Within r2SCAN, AuFe4Ti in F-43m is found to have an average Bader volume of Ti of 10.4 Å3, an average Bader volume of Fe of 12.4 Å3 and an average Bader volume of Au of 20.6 Å3.
TiMgYS4 in Imma was studied in r2SCAN, where its average Bader volume of Y equals 14.0 Å3, its average Bader volume of Mg equals 6.7 Å3, its average Bader volume of Ti equals 10.2 Å3 and its average Bader volume of S equals 31.2 Å3.
Within r2SCAN, Cu3Ir2Sc4 in P-3m1 is found to have an average Bader volume of Sc of 10.6 Å3, an average Bader volume of Ir of 27.2 Å3 and an average Bader volume of Cu of 16.9 Å3.
Pd6MgY5 in Immm was studied in r2SCAN, where its average Bader volume of Y equals 15.2 Å3, its average Bader volume of Mg equals 7.1 Å3 and its average Bader volume of Pd equals 27.5 Å3.
Within r2SCAN, In2La2Ca in P4/mbm is found to have an average Bader volume of Ca of 20.1 Å3, an average Bader volume of La of 29.8 Å3 and an average Bader volume of In of 43.8 Å3.
Within r2SCAN, Ca3BCNCl2 in Pnma is found to have an average Bader volume of Ca of 13.2 Å3, an average Bader volume of B of 5.0 Å3, an average Bader volume of C of 24.0 Å3, an average Bader volume of N of 21.6 Å3 and an average Bader volume of Cl of 29.2 Å3.
Within r2SCAN, PtNiCo in P2_1/m is found to have an average Bader volume of Co of 10.4 Å3, an average Bader volume of Ni of 10.7 Å3 and an average Bader volume of Pt of 16.3 Å3.
Within r2SCAN, VMoRh2 in Cmmm is found to have an average Bader volume of V of 10.0 Å3, an average Bader volume of Mo of 13.6 Å3 and an average Bader volume of Rh of 16.2 Å3.
Ga2Pt3Sb in Cmcm was studied in r2SCAN, where its average Bader volume of Pt equals 21.2 Å3, its average Bader volume of Ga equals 13.0 Å3 and its average Bader volume of Sb equals 19.1 Å3.
Ti12Zr6O in R-3m was studied in r2SCAN, where its average Bader volume of Zr equals 22.4 Å3, its average Bader volume of Ti equals 17.3 Å3 and its average Bader volume of O equals 9.6 Å3.
Within r2SCAN, AgMg(SeO3)2 in C2/m is found to have an average Bader volume of Ag of 18.4 Å3, an average Bader volume of Mg of 4.8 Å3, an average Bader volume of Se of 16.5 Å3 and an average Bader volume of O of 15.0 Å3.
USc3K4S8 in R-3m was studied in r2SCAN, where its average Bader volume of K equals 20.6 Å3, its average Bader volume of Sc equals 10.6 Å3, its average Bader volume of U equals 20.4 Å3 and its average Bader volume of S equals 31.3 Å3.
Within r2SCAN+rVV10, CuAu-type BiNa is found to have an average Bader volume of Na of 10.1 Å3 and an average Bader volume of Bi of 45.3 Å3.
Zn3PtNi in C2/c was studied in r2SCAN, where its average Bader volume of Ni equals 12.3 Å3, its average Bader volume of Pt equals 19.2 Å3 and its average Bader volume of Zn equals 11.4 Å3.
Rh4Ca2GeAs3 in P-4m2 was studied in r2SCAN, where its average Bader volume of Ca equals 13.2 Å3, its average Bader volume of Rh equals 19.6 Å3, its average Bader volume of Ge equals 16.1 Å3 and its average Bader volume of As equals 18.9 Å3.
Within r2SCAN+U, ReNiF6 in R-3 is found to have an average Bader volume of Ni of 8.7 Å3, an average Bader volume of Re of 11.5 Å3 and an average Bader volume of F of 13.3 Å3.